Simulation summary

When Mn2Cr3GaS8 (R-3m) is calculated with DFT-PBEsol, the computed E_LUMO − E_HOMO is 0.000 eV.

We ran DFT-r2SCAN on Lu3Cu4Ge4 (Immm) and found that its density of states at the Fermi level is 0.18 per eV per atom.

When Y2Ir5InB2 (P4/mbm) is calculated with DFT-r2SCAN, the yttrium electric field gradient (Vzz) is 5.59 ×10²¹ V/m², the quadrupole asymmetry parameter for yttrium is 0.47, the indium electric field gradient (Vzz) is 8.72 ×10²¹ V/m², the quadrupole asymmetry parameter for indium is 0.00, the In quadrupolar coupling constant CQ (absolute value) is 163 MHz and the max. NQR freq. (In) is 27.1 MHz.

We ran r2SCAN+rVV10 on the (100) surface of NbBO4 (I41/amd) and found that its surface semilocal ionization energy is 8.02 eV and its CBM depth below vacuum (semi-local functional) is 4.86 eV.

We ran DFT-r2SCAN on ScPd2Al (P63/mmc) and found that its unscreened free-electron (Drude) plasma energy is 5.04 eV, its lowest unscreened intraband plasma energy over electric-field directions is 4.15 eV, its energy of the lowest-lying plasmon is 12.50 eV, its −ε1/ε2 at 633 nm is 0.25, its fraction of incident sunlight absorbed by an opaque specimen is 40 % and its daylight transmittance of a 10 nm film is 45 %.

When electrons in the conduction band of Cu2HgSiTe2S2 (C2) is calculated with r2SCAN + spin-orbit coupling (remark: The undoped crystal's own electrons and holes change the coefficient by 10 μV/K or more up to 10¹⁸ per cm³ at 600 K and up to 10¹⁹ at 900 K, and the second set's often at heavier doping and lower temperature too. Those values hang on the gap, and on giving electrons and holes the same relaxation time. r2SCAN usually makes a gap too narrow. HSE06 gives these bands a gap of 0.96 eV), the peak thermoelectric power factor per relaxation time at 300 K for a thermopower magnitude of 100 μV/K or more is 2.7 ×10¹⁰ W/(m K² s) and the peak thermoelectric power factor per relaxation time at 600 K for a thermopower magnitude of 100 μV/K or more is 16 ×10¹⁰ W/(m K² s).

Experimentally, USi3 (Pm-3m) has a density of 8.15 g/cm³ (L12 type, X-ray). When USi3 (uranium trisilicide) (Pm-3m) is calculated with DFT-PBEsol, the calculated density is 8.46 g/cm3, the energy relative to competing phases is -195 meV/atom and the D(EF) is 0.77 per eV per atom.

When Sr2InF7 (P21/c) is calculated with DFT-r2SCAN, the constant-volume specific heat capacity at 298 K is 0.519 J/(g K).

When Al0.5625Ga0.4375N/Al0.3125Ga0.6875N on AlN(0001) is calculated with HSE06 + spin-orbit coupling (remark: this method failed a lab check: barrier for holes), the barrier height for holes going from Al0.5625Ga0.4375N to Al0.3125Ga0.6875N is -0.234 eV.

We ran DFT-r2SCAN on the (001) surface of Ba2Ir3O10 (C2/m) (ending in half a plane of O over IrO2) and found that its specific surface energy is 0.8 J m⁻².

We ran DFT-r2SCAN on Sr incorporated on the Hf sublattice next to Ga incorporated on the Hf sublattice in ordered Hf0.5Zr0.5O2 (Pc) (chemically ordered alloy) and found that its Eb (Ga_Hf[-] + Sr_Hf[2-] → (Ga_Hf–Sr_Hf)[3-], energy cost of separating the pair) is 0.08 eV.

We ran r2SCAN+rVV10 on C9H16N2O3 (P-1) and found that its splitting of the top two valence bands is 0.28 eV.

We ran r2SCAN + spin-orbit coupling on Cu2MgSnTe4 (I-42m) (remark: The undoped crystal's own electrons and holes change the coefficient by 10 μV/K or more up to 10¹⁹ per cm³ at 600 K and up to 10²⁰ at 900 K, and the second set's often at heavier doping and lower temperature too. Those values, of which some even have their sign reversed, hang on the gap, and on giving electrons and holes the same relaxation time. r2SCAN usually makes a gap too narrow. HSE06 gives these bands a gap of 0.75 eV) and found that its intrinsic σ/τ at 300 K is 0.0099 ×10¹⁸ per Ω m s, its intrinsic σ/τ at 600 K is 0.35 ×10¹⁸ per Ω m s and its intrinsic σ/τ at 900 K is 1.5 ×10¹⁸ per Ω m s.

When C7H11MnN2O4P (P21) is calculated with r2SCAN+rVV10, the conduction-band mass along the layers is 9.7 m_0, the conduction-band density-of-states effective mass is 10 m_0, the effective density of states at the conduction band edge at 300 K is 8e+20 cm⁻³, the spacing of the two lowest conduction bands in the spin channel of the CBM is 0.03 eV, the hole density-of-states effective mass is 26 m_0 and the VB effective density of states at 300 K is 3.2e+21 cm⁻³.

When antisite P on the Se sublattice in CuAl3P2Se2 (P-4m2) (in the growth regime where the defect forms most readily) is calculated with r2SCAN with HSE06 band edges, the ΔHf (EF = E_VBM + Eg/2) is 0.57 eV.

We ran DFT-HSE06 on AgSbCl4 (C2/c) and found that its computed smallest direct band-gap energy Eg,dir is 3.64 eV, its computed Eg (with SOC) is 3.32 eV and its computed lowest direct bandgap including spin-orbit interaction is 3.49 eV.